Crystal  Space group  Case  Functional  Remark  Result
ScFe$_2$Ge$_2$  I4/mmm  -  r²SCAN + spin-orbit coupling  -  orbital moments (spins along c, Sc) 0.000 μB
FeRhNbO$_6$  P4$_2$nm  -  r²SCAN+U  -  formation energy -1.9 eV per atom
Mo$_2$IrRh  P4/mmm  -  GGA-PBEsol  without LO-TO splitting  highest zone-center phonon 205 cm⁻¹
YAg$_2$F$_6$  C2/m  -  r²SCAN + spin-orbit coupling  -  spin magnetisation 0.08 T
Pd$_5$PtBi$_2$  Pbam  -  r2SCAN meta-GGA  -  states at the Fermi level 0.93 per eV per atom
Pb$_2$SnTeSe$_2$  Cm  -  PET-OMAD-S (machine-learned potential)  -  volume 29 Å³ per atom
La$_5$Rh$_2$Ge  Fmmm  neutral lanthanum-on-rhodium antisite, 32-atom cell, chemical potentials of the pure elements  BEEF-vdW  doubtful: it includes the strain energy of another functional's geometry  formation energy 3.2 eV
BaSr$_2$Sn$_3$O$_9$  C2  (11$\bar{1}$) face  r²SCAN+rVV10  -  surface energy 1.5 J/m²
CsAu$_2$As  Cmcm  -  r²SCAN+rVV10  -  electron effective mass 0.21 electron masses
YRhPtAu  Pmmm  -  r2SCAN meta-GGA  -  elastic constant (C11) 237 GPa; elastic constant (C12) 125 GPa; elastic constant (C13) 128 GPa; elastic constant (C22) 223 GPa; elastic constant (C23) 129 GPa; elastic constant (C33) 231 GPa
MnSn  P6/mmm  (10$\bar{1}$0) face, 12.3-Å-thick slab  HSE06 hybrid DFT  -  density of states within about 0.2 eV of the Fermi level 0.391 states/eV per atom; spin polarisation near the Fermi level -25.29 %; largest spin moment on one atom 4.175 μB
NbO(PO$_4$)  P4/n  -  r2SCAN meta-GGA  -  electron density of states mass 5.0 m_e; effective density of conduction states at 300 K 2.8e+20 per cm³; distance to the next conduction band 0.00 eV; hole mass 2.5 m_e; hole density of states mass 6.9 m_e; effective density of valence states at 300 K 4.6e+20 per cm³
Sr3PbH2  Cmcm  -  HISS  without LO-TO splitting  highest zone-center phonon 1026 cm⁻¹
Ba$_2$V$_3$O$_9$  P2$_1$  -1% isotropic strain within the (001) plane  PBEsol+DMFT  -  largest lasting moment of a d shell in the paramagnet 0.992 μB; largest instantaneous moment of a d shell 1.577 μB
Fe3InSn2  P6/mmm  -  GGA-PBEsol  not the ground state  lattice constant a 5.233 Å; lattice constant c 4.336 Å; density 8.395 g/cm³; mean distance to the nearest neighbour 2.625 Å
CaRh$_2$P$_2$  I4/mmm  -  r2SCAN meta-GGA  -  highest phonon energy 52 meV
HfZr2Sn  P4/mmm  -  r2SCAN meta-GGA  -  shear modulus 45.2 GPa; Young's modulus 119 GPa; Poisson ratio 0.32; density 9.04 g/cm³; hydrostatic bulk modulus 109 GPa; universal anisotropy index 2.9
Co2RhSi  P21/m  -  r2SCAN meta-GGA  -  magnetic moment 0.8 μB per atom
chalcostibite CuSbS$_2$  Pnma  at a temperature of 300 K  r²SCAN+rVV10  -  median speed (heat carriers along the best direction) 1.7 km/s; median lifetime (heat carriers along the best direction) 24 ps
Ni$_{14}$PdCu  Amm2  -  r2SCAN meta-GGA  -  computed band gap 0.0 eV
La$_4$IrGa$_{12}$  Im$\bar{3}$m  -  r2SCAN meta-GGA  -  nearest neighbours (Ir–Ga) 2.59 Å; nearest neighbours (Ga–Ga) 2.88 Å; nearest neighbours (La–Ga) 3.13 Å
Ta$_3$TeI$_7$  P6$_3$mc  -  r²SCAN+rVV10  -  mean Bader basin volume (Ta) 16.0 Å³; mean Bader basin volume (Te) 34.4 Å³; mean Bader basin volume (I) 38.6 Å³
CsIF6  R-3  -  HSE06 hybrid DFT  -  computed least direct gap 5.29 eV; computed band gap with spin-orbit coupling 4.84 eV; computed least direct gap with spin-orbit coupling 4.84 eV
AgMgVO4  Pnma  Mg on Ag's site, in equilibrium with the phases into which the crystal would decompose  r²SCAN with HSE06 band edges  further charges may be stable  formation energy with Fermi level at valence band top (charge +1) -0.77 eV; formation energy with Fermi level at valence band top (charge 0) 2.23 eV
BaAu$_2$SiSe$_4$  I222  at a temperature of 300 K  r²SCAN+rVV10  -  lattice thermal conductivity 1.1 W/(m K); isotopically pure lattice thermal conductivity 1.1 W/(m K); lattice thermal conductivity in 100 nm grains 0.86 W/(m K); lattice thermal diffusivity 0.74 mm²/s; isochoric heat capacity 1.45 MJ/(m³ K); heat capacity weighted anharmonic linewidth percent of frequency 3.0
film of Li on CdTe(110)  -  -  r2SCAN meta-GGA  -  interface energy -3.62 J/m²
CaAg$_4$Ga$_2$  P4$_2$/mnm  -  r2SCAN meta-GGA  -  colour CIELAB (L*) 86; colour CIELAB (a*) 2; colour CIELAB (b*) 4; colour CIELAB (C*) 5
ordered CaHf$_{0.5}$Zr$_{0.5}$O$_3$  P2$_1$/c  fluorine on the oxygen site, reduced coordinates (0.35, 0.04, 0.25), position 4e  r²SCAN with HSE06 band edges  further charges may be stable  unpaired electrons (charge +1) 0.00; unpaired electrons (charge 0) 1
V$_3$C  Pnma  -  r2SCAN meta-GGA  -  computed band gap 0.0 eV
TiRhIrGa  F$\bar{4}$3m  -  r2SCAN meta-GGA  -  mean Bader basin volume (Ti) 8.8 Å³; mean Bader basin volume (Rh) 16.8 Å³; mean Bader basin volume (Ir) 20.1 Å³; mean Bader basin volume (Ga) 11.3 Å³
NaLi2ScBr6  C2  -  r²SCAN+rVV10 shifted to the HSE06 gap  -  refractive index at 589 nm (perpendicular to the ab plane) 1.85; refractive index at 589 nm (along a) 1.88; refractive index at 589 nm (along b) 1.88
CaCoB  P4/nmm  -  r²SCAN+rVV10  -  plasma frequency 1.66 eV; rms Fermi velocity 3.30 ×10⁵ m/s; resistivity times mean free path 65.1 ×10⁻¹⁶ Ω m²; lowest plasma frequency 1.30 eV; highest plasma frequency 1.82 eV; resistivity times mean free path along best axis 54.7 ×10⁻¹⁶ Ω m²